r2SCAN, against HSE06's band edges gives Ga_Ge in Cu2GeO3 [Cc] an acceptor level above the VBM of 0.20 eV, a depth of the defect's deepest level from the nearer band edge of 0.20 eV, a defect emission peak energy of 1.22 eV and a classical barrier for nonradiative carrier capture of 2.88 eV.
r2SCAN, against HSE06's band edges predicts that N_As in BeZnSn2As4 (beryllium zinc tin arsenide) [I-4] has an acceptor level above the VBM of 1.14 eV and a depth of the defect's deepest level from the nearer band edge of 0.01 eV.